r2SCAN+rVV10 run on CsTl(SH)2 in I4/m finished: conduction-band density-of-states effective mass = 0.33 m_0, effective density of states in the conduction band at 300 K = 4.7e+18 cm^-3, ΔE to next CB = 1.18 eV, effective mass of holes = 1.3 m_0, density of states effective mass of holes = 1.4 m_0, effective valence band density of states (300 K) = 4.3e+19 cm^-3
DFT (r2SCAN) run on CaVO(AsO4) in P2_1, #4 finished: conduction-band density-of-states effective mass = 6.4 m_0, effective density of states in the conduction band at 300 K = 4e+20 cm^-3, energy offset of the next same-spin conduction band = 0.00 eV, energy distance to the bottom of the conduction band of opposite spin = 0.44 eV, effective mass of holes = 1.5 m_0, density of states effective mass of holes = 4.6 m_0
r2SCAN+U run on Na2CoO3 in C2/m, #12 finished: conduction-band density-of-states effective mass = 3.9 m_0, effective density of states in the conduction band at 300 K = 1.9e+20 cm^-3, energy offset of the next same-spin conduction band = 0.11 eV, effective mass of holes = 3.2 m_0, density of states effective mass of holes = 3.2 m_0, effective valence band density of states (300 K) = 1.4e+20 cm^-3
r2SCAN+rVV10 run on Na2PbPuCl8 in P2/m finished: conduction-band density-of-states effective mass = 11 m_0, effective density of states in the conduction band at 300 K = 9.7e+20 cm^-3, energy offset of the next same-spin conduction band = 0.22 eV, energy distance to the bottom of the conduction band of opposite spin = 1.06 eV, effective mass of holes = 1.0 m_0, density of states effective mass of holes = 3.5 m_0
DFT (r2SCAN) run on CuGeTeO6 in C2/c, #15 finished: conduction-band density-of-states effective mass = 10 m_0, effective density of states in the conduction band at 300 K = 8.5e+20 cm^-3, energy offset of the next same-spin conduction band = 0.00 eV, effective mass of holes = 8.3 m_0, density of states effective mass of holes = 11 m_0, effective valence band density of states (300 K) = 9.3e+20 cm^-3
r2SCAN+U+rVV10 run on Li2HgMnBr6 in R3, #146 finished: conduction-band density-of-states effective mass = 0.48 m_0, effective density of states in the conduction band at 300 K = 8.4e+18 cm^-3, energy offset of the next same-spin conduction band = 0.43 eV, effective mass of holes = 2.4 m_0, density of states effective mass of holes = 3.2 m_0, effective valence band density of states (300 K) = 1.4e+20 cm^-3
r2SCAN+rVV10 run on CaGa2Te4 in Cccm, #66 finished: conduction-band density-of-states effective mass = 0.23 m_0, effective density of states in the conduction band at 300 K = 2.8e+18 cm^-3, ΔE to next CB = 1.40 eV, effective mass of holes = 0.51 m_0, density of states effective mass of holes = 0.95 m_0, effective valence band density of states (300 K) = 2.3e+19 cm^-3
DFT (r2SCAN) run on LiBaScF6 in P-31c, #163 finished: conduction-band density-of-states effective mass = 42 m_0, effective density of states in the conduction band at 300 K = 6.7e+21 cm^-3, ΔE to next CB = 0.00 eV, effective mass of holes = 8.1 m_0, density of states effective mass of holes = 15 m_0, effective valence band density of states (300 K) = 1.5e+21 cm^-3
r2SCAN+rVV10 run on LiYUSe4 in Imma, #74 finished: conduction-band density-of-states effective mass = 6.0 m_0, effective density of states in the conduction band at 300 K = 3.7e+20 cm^-3, energy offset of the next same-spin conduction band = 0.00 eV, effective mass of holes = 2.2 m_0, density of states effective mass of holes = 3.0 m_0, effective valence band density of states (300 K) = 1.3e+20 cm^-3
r2SCAN+rVV10 run on SrCaCdAs2 in Cmc2_1, #36 finished: conduction-band density-of-states effective mass = 0.17 m_0, effective density of states in the conduction band at 300 K = 1.8e+18 cm^-3, ΔE to next CB = 0.34 eV, effective mass of holes = 0.45 m_0, density of states effective mass of holes = 0.57 m_0, effective valence band density of states (300 K) = 1.1e+19 cm^-3
DFT (r2SCAN) run on NaCu3F7 in C2/c finished: conduction-band density-of-states effective mass = 12 m_0, effective density of states in the conduction band at 300 K = 1e+21 cm^-3, energy offset of the next same-spin conduction band = 0.02 eV, effective mass of holes = 28 m_0, density of states effective mass of holes = 15 m_0, effective valence band density of states (300 K) = 1.5e+21 cm^-3
r2SCAN+U run on K3Ce(PO4)2 in P2_1/m, #11 finished: conduction-band density-of-states effective mass = 22 m_0, effective density of states in the conduction band at 300 K = 2.6e+21 cm^-3, energy offset of the next same-spin conduction band = 0.00 eV, energy distance to the bottom of the conduction band of opposite spin = 0.83 eV, density of states effective mass of holes = 24 m_0, effective valence band density of states (300 K) = 3e+21 cm^-3
DFT (r2SCAN) run on Na4Si2S5 in P-1, #2 finished: conduction-band density-of-states effective mass = 1.0 m_0, effective density of states in the conduction band at 300 K = 2.6e+19 cm^-3, ΔE to next CB = 0.24 eV, effective mass of holes = 2.3 m_0, density of states effective mass of holes = 4.7 m_0, effective valence band density of states (300 K) = 2.5e+20 cm^-3
DFT (r2SCAN) run on Na2AgAs in Cmcm, #63 finished: conduction-band density-of-states effective mass = 0.70 m_0, effective density of states in the conduction band at 300 K = 1.5e+19 cm^-3, ΔE to next CB = 0.04 eV, effective mass of holes = 0.62 m_0, density of states effective mass of holes = 0.93 m_0, effective valence band density of states (300 K) = 2.3e+19 cm^-3
r2SCAN+U run on Na4CrO4 in P-1, #2 finished: conduction-band density-of-states effective mass = 1.3 m_0, effective density of states in the conduction band at 300 K = 3.8e+19 cm^-3, energy offset of the next same-spin conduction band = 0.38 eV, energy distance to the bottom of the conduction band of opposite spin = 0.11 eV, effective mass of holes = 7.5 m_0, density of states effective mass of holes = 7.4 m_0
DFT (r2SCAN) run on monoclinic HfO2 in P2_1/c, #14 finished: conduction-band density-of-states effective mass = 1.9 m_0, effective density of states in the conduction band at 300 K = 6.4e+19 cm^-3, ΔE to next CB = 0.54 eV, effective mass of holes = 2.5 m_0, density of states effective mass of holes = 3.7 m_0, effective valence band density of states (300 K) = 1.8e+20 cm^-3
r2SCAN+rVV10 run on CsScP2Se4S3 in C2 finished: conduction-band density-of-states effective mass = 1.3 m_0, effective density of states in the conduction band at 300 K = 3.8e+19 cm^-3, ΔE to next CB = 0.47 eV, effective mass of holes = 2.0 m_0, density of states effective mass of holes = 3.2 m_0, effective valence band density of states (300 K) = 1.4e+20 cm^-3
DFT (r2SCAN) run on Ba2CaB2S6 in C2/m, #12 finished: conduction-band density-of-states effective mass = 1.1 m_0, effective density of states in the conduction band at 300 K = 3e+19 cm^-3, ΔE to next CB = 0.55 eV, effective mass of holes = 0.90 m_0, density of states effective mass of holes = 2.7 m_0, effective valence band density of states (300 K) = 1.1e+20 cm^-3
r2SCAN+rVV10 run on C10H10Br2CdN2 in Pnnm, #58 finished: conduction-band density-of-states effective mass = 9.0 m_0, effective density of states in the conduction band at 300 K = 6.7e+20 cm^-3, ΔE to next CB = 0.00 eV, effective mass of holes = 1.2 m_0, density of states effective mass of holes = 4.3 m_0, effective valence band density of states (300 K) = 2.2e+20 cm^-3
r2SCAN+U run on YCrO3 in R-3c, #167 finished: conduction-band density-of-states effective mass = 6.4 m_0, effective density of states in the conduction band at 300 K = 4.1e+20 cm^-3, energy offset of the next same-spin conduction band = 0.00 eV, effective mass of holes = 3.5 m_0, density of states effective mass of holes = 8.0 m_0, effective valence band density of states (300 K) = 5.6e+20 cm^-3
DFT (r2SCAN) run on LaAc3Al4O12 in R-3m, #166 finished: conduction-band density-of-states effective mass = 0.86 m_0, effective density of states in the conduction band at 300 K = 2e+19 cm^-3, ΔE to next CB = 0.00 eV, effective mass of holes = 1.8 m_0, density of states effective mass of holes = 7.8 m_0, effective valence band density of states (300 K) = 5.4e+20 cm^-3
DFT (r2SCAN) run on Mg2GeS4 in I-42m, #121 finished: conduction-band density-of-states effective mass = 0.82 m_0, effective density of states in the conduction band at 300 K = 1.9e+19 cm^-3, ΔE to next CB = 1.15 eV, effective mass of holes = 2.5 m_0, density of states effective mass of holes = 6.1 m_0, effective valence band density of states (300 K) = 3.8e+20 cm^-3
r2SCAN+rVV10 run on C3H3F3LiNO3S in P2_1/c, #14 finished: conduction-band density-of-states effective mass = 10 m_0, effective density of states in the conduction band at 300 K = 8e+20 cm^-3, ΔE to next CB = 0.00 eV, effective mass of holes = 35 m_0, density of states effective mass of holes = 16 m_0, effective valence band density of states (300 K) = 1.6e+21 cm^-3
DFT (r2SCAN) run on HgBeS2 in I-42d, #122 finished: conduction-band density-of-states effective mass = 0.25 m_0, effective density of states in the conduction band at 300 K = 3.2e+18 cm^-3, ΔE to next CB = 0.78 eV, effective mass of holes = 0.90 m_0, density of states effective mass of holes = 1.0 m_0, effective valence band density of states (300 K) = 2.5e+19 cm^-3
r2SCAN+rVV10 run on Cs2SiBrCl5 in I4mm, #107 finished: conduction-band density-of-states effective mass = 0.59 m_0, effective density of states in the conduction band at 300 K = 1.1e+19 cm^-3, ΔE to next CB = 3.17 eV, effective mass of holes = 2.3 m_0, density of states effective mass of holes = 3.9 m_0, effective valence band density of states (300 K) = 2e+20 cm^-3
DFT (r2SCAN) run on La2MoN4 in P21/c finished: conduction-band density-of-states effective mass = 2.3 m_0, effective density of states in the conduction band at 300 K = 8.8e+19 cm^-3, ΔE to next CB = 0.01 eV, effective mass of holes = 1.7 m_0, density of states effective mass of holes = 2.1 m_0, effective valence band density of states (300 K) = 7.8e+19 cm^-3
r2SCAN+rVV10 run on CdAt in P-3m1, #164 finished: conduction-band density-of-states effective mass = 0.13 m_0, effective density of states in the conduction band at 300 K = 1.2e+18 cm^-3, ΔE to next CB = 2.07 eV, effective mass of holes = 0.44 m_0, density of states effective mass of holes = 1.3 m_0, effective valence band density of states (300 K) = 3.8e+19 cm^-3
DFT (r2SCAN) run on SrLa2Ta2N6 in I4/mmm finished: conduction-band density-of-states effective mass = 0.70 m_0, effective density of states in the conduction band at 300 K = 1.5e+19 cm^-3, ΔE to next CB = 0.05 eV, effective mass of holes = 0.88 m_0, density of states effective mass of holes = 1.8 m_0, effective valence band density of states (300 K) = 6.2e+19 cm^-3
r2SCAN+U run on CaCoTe2O8 in Cmmm, #65 finished: conduction-band density-of-states effective mass = 0.46 m_0, effective density of states in the conduction band at 300 K = 7.7e+18 cm^-3, energy offset of the next same-spin conduction band = 1.11 eV, effective mass of holes = 5.1 m_0, density of states effective mass of holes = 5.5 m_0, effective valence band density of states (300 K) = 3.3e+20 cm^-3
r2SCAN+rVV10 run on CsBeBr3 in C2/m, #12 finished: conduction-band density-of-states effective mass = 0.34 m_0, effective density of states in the conduction band at 300 K = 5e+18 cm^-3, ΔE to next CB = 0.25 eV, effective mass of holes = 4.2 m_0, density of states effective mass of holes = 9.1 m_0, effective valence band density of states (300 K) = 6.9e+20 cm^-3
r2SCAN+rVV10 run on C14H14Cl2HgN2O in P-1, #2 finished: conduction-band density-of-states effective mass = 6.2 m_0, effective density of states in the conduction band at 300 K = 3.9e+20 cm^-3, ΔE to next CB = 0.06 eV, effective mass of holes = 4.3 m_0, density of states effective mass of holes = 4.7 m_0, effective valence band density of states (300 K) = 2.6e+20 cm^-3
r2SCAN+rVV10 run on KSrP in Pnma finished: conduction-band density-of-states effective mass = 0.27 m_0, effective density of states in the conduction band at 300 K = 3.6e+18 cm^-3, ΔE to next CB = 0.52 eV, effective mass of holes = 2.6 m_0, density of states effective mass of holes = 3.1 m_0, effective valence band density of states (300 K) = 1.3e+20 cm^-3